1. VSi$_{3}$C$_{4}$ in R3m, No. 160: PBEsol magnetic moment 0.47 μB per formula unit
2. CdP$_{2}$O$_{6}$ in Pbca, No. 61: r²SCAN+rVV10 magnetic moment 0.00 μB per formula unit
3. LiSi5BO12 in P2: r2SCAN magnetic moment 0.00 μB per formula unit
4. Hf4C3N in R-3m: r2SCAN magnetic moment 0.00 μB per formula unit
5. Rb$_{2}$NiO$_{2}$ in I4/mmm, No. 139: r²SCAN+U magnetic moment 0.00 μB per formula unit
6. SrLaCrSnO6 in Pc: r²SCAN+U magnetic moment 3.0 μB per formula unit
7. rhombohedral LaGaO3 in R-3c: HSE06 magnetic moment 0.00 μB per formula unit
8. NaLuO$_{2}$ in C2/c, No. 15: r2SCAN magnetic moment 0.00 μB per formula unit
9. CsMnRuO$_{6}$ in P$\bar{3}$1m, No. 162: PBEsol (remark: doubtful; another spin order may be lower) magnetic moment 1.79 μB per formula unit
10. Mn3Pb in P4mm: LDA magnetic moment 0.00 μB per formula unit
11. Ta$_{5}$B$_{2}$C$_{4}$ in Immm, No. 71: r2SCAN magnetic moment 0.00 μB per formula unit
12. Ba$_{3}$CoV$_{2}$O$_{9}$ in P$\bar{3}$m1, No. 164: r2SCAN (remark: another spin order may be lower) magnetic moment 3.0 μB per formula unit